KPd2P (space group P4/nmm, tetragonal) was studied in r2SCAN, where its conventional cell volume (8 atoms) equals 185.8 Å³.

Within r2SCAN, Ag7CuAu (space group Cm, monoclinic) is found to have a conventional cell volume of 300.9 Å³ and a number of atoms in the cell of 18.

FeIn4Si5 (space group P3m1) was studied in r2SCAN, where its conventional cell volume equals 1674 Å³, its number of formula units Z equals 8 and its volume per atom equals 20.93 Å³.

Within PBE, GaAlN2 (space group P3m1, trigonal) is found to have a conventional cell volume of 44.89 Å³ and a number of formula units Z of 1.

SnSi4Ge5 (space group Cm) was studied in PBE, where its conventional cell volume equals 465.7 Å³ and its number of atoms in the cell equals 20.

Within PET-MAD-S 1.6 (machine-learned potential), CaH2F4 (space group Fddd, orthorhombic) is found to have a conventional cell volume of 589.3 Å³, a number of atoms in the cell of 56 and a volume per atom of 10.52 Å³.

Within HSE06, YGa2Cu3O6 (space group C2/m, monoclinic) is found to have a conventional cell volume (Z = 2) of 296.0 Å³ and a volume per atom of 12.33 Å³.

Within MACE-MPA-0 (machine-learned potential), CsCl-type LaAg is found to have a conventional cell volume (2 atoms) of 56.27 Å³ and a volume per atom of 28.13 Å³.

Ac3O4 (space group I-43d) was studied in r2SCAN, where its conventional cell volume (28 atoms) equals 481.0 Å³.

Within rev-vdW-DF2, TiCl2I (space group Cmcm, orthorhombic) is found to have a conventional cell volume (Z = 4) of 449.5 Å³.

Within BLYP, SrLaZn2Si2 (space group P-3m1, trigonal) is found to have a conventional cell volume of 147.5 Å³, a number of atoms in the cell of 6 and a volume per atom of 24.58 Å³.

Within r2SCAN, Mo3Ge2 (space group P4132, cubic) is found to have a conventional cell volume (Z = 4) of 307.0 Å³ and a volume per atom of 15.35 Å³.

MgZn4Te5 (space group I-4, tetragonal) was studied in HSE06, where its conventional cell volume equals 598.4 Å³, its number of formula units Z equals 2 and its volume per atom equals 29.92 Å³.

Cd2Zn3O5 (space group R3m, rhombohedral) was studied in SevenNet-l3i5 (machine-learned potential), where its conventional cell volume (hexagonal axes, 30 atoms) equals 424.0 Å³ and its volume per atom equals 14.13 Å³.

CoNiCu8 (space group P2/m) was studied in PBEsol, where its conventional cell volume (10 atoms) equals 111.0 Å³.

Within LDA, Pb2CuO2Cl2 (space group I4/mmm, tetragonal) is found to have a conventional cell volume of 239.6 Å³ and a number of atoms in the cell of 14.

Within r2SCAN, Li2Ac3Rh7 (space group P63/mmc, hexagonal) is found to have a conventional cell volume of 446.6 Å³ and a number of formula units Z of 2.

BaSCl (space group C2/m, monoclinic) was studied in PBEsol, where its conventional cell volume equals 338.4 Å³ and its number of formula units Z equals 4.

Within PBEsol, Ni2GaAs (space group Pmmn) is found to have a conventional cell volume (Z = 2) of 109.8 Å³.

Within PBEsol, hexagonal chromium disilicide is found to have a conventional cell volume (Z = 3) of 104.3 Å³.

Within OFR2, CaHfIrAl (space group F-43m, cubic) is found to have a conventional cell volume of 281.2 Å³ and a number of atoms in the cell of 16.

Within r2SCAN+SOC, Sr2In6Ga (space group P-3m1) is found to have a conventional cell volume (Z = 1) of 245.7 Å³.

Within PET-MAD-S 1.6+D3(BJ) (machine-learned potential), Cd2SeTe (space group Cm, monoclinic) is found to have a conventional cell volume of 502.4 Å³ and a number of formula units Z of 4.

rutile titanium(IV) oxide (space group P42/mnm, tetragonal) was studied in TPSS, where its conventional cell volume equals 63.66 Å³ and its number of atoms in the cell equals 6.

Sr2MnOsO6 (space group C2/c, monoclinic) was studied in r2SCAN, where its conventional cell volume equals 483.6 Å³ and its number of formula units Z equals 4.

Within r2SCAN+U+rVV10, vanadium(IV) fluoride (space group Cmce, orthorhombic) is found to have a conventional cell volume (20 atoms) of 244.0 Å³.

NaBiZr2O6 (space group P4/mmm, tetragonal) was studied in MACE-MPA-0+D3(BJ) (machine-learned potential), where its conventional cell volume equals 142.1 Å³ and its number of atoms in the cell equals 10.

Within PBEsol, Mo2GaN (space group P63/mmc, hexagonal) is found to have a conventional cell volume (8 atoms) of 99.92 Å³.

Within HSE06, Al2Rh4O9 (space group P321, trigonal) is found to have a conventional cell volume (Z = 2) of 294.0 Å³ and a volume per atom of 9.800 Å³.

Mn8Os2SiGe (space group C2/m, monoclinic) was studied in PBEsol (remark: doubtful: it relaxed to a cell whose proportions differ from the given one's by over 8%), where its conventional cell volume (24 atoms) equals 281.6 Å³.

Within r2SCAN+SOC, Ca2PtAu (space group Amm2, orthorhombic) is found to have a conventional cell volume of 190.8 Å³ and a number of formula units Z of 2.

ScZrRuIn (space group P4mm, tetragonal) was studied in r2SCAN, where its conventional cell volume (4 atoms) equals 78.22 Å³.